r2SCAN+rVV10 gives AuK4RbP2 (space group P6_3/mmc, hexagonal) a volume of the conventional unit cell (Z = 2) of 517.3 Å³ and a volume per atom of 32.33 Å³.
HSE06 predicts that CaAuZn2Ga (space group I4mm) has a volume of the conventional unit cell (10 atoms) of 201.2 Å³.
PET-OMat-S (machine-learned potential) predicts that Ni2GeSi (space group Pmc2_1, orthorhombic) has a cell volume V of 103.1 Å³ and a number of formula units Z of 2.
PBEsol gives NbZr6YN8 (space group Fm-3m, cubic) a cell volume V of 757.8 Å³ and a number of formula units Z of 4.
r2SCAN0 gives A15 niobium-germanium (space group Pm-3n, cubic) a unit cell volume of 134.4 Å³, a number of formula units Z of 2 and a volume per atom of 16.80 Å³.
PBE gives MoW (space group Cmme, orthorhombic) a cell volume V of 128.4 Å³, a number of formula units Z of 4 and a volume per atom of 16.05 Å³.
r2SCAN+U predicts that CrCuSrF6 (space group P2_1, monoclinic) has a unit cell volume (72 atoms) of 939.6 Å³ and a volume per atom of 13.05 Å³.
r2SCAN predicts that La2BiAs (space group R-3m) has a unit cell volume (hexagonal axes) of 398.0 Å³ and a number of formula units Z of 3.
r2SCAN gives Ti2Ge (space group P-62m, hexagonal) a conventional cell volume of 146.2 Å³ and a number of formula units Z of 3.
rev-vdW-DF2 predicts that LaTeCl (space group P4/nmm) has a cell volume V (6 atoms) of 168.9 Å³.
r2SCAN gives Cu3YAs2 (space group P-3m1, trigonal) a cell volume of 97.27 Å³ and a number of formula units Z of 1.
PBE+D3(BJ) gives SbTaCl8 (space group P2/m) a volume of the unit cell (Z = 1) of 269.4 Å³.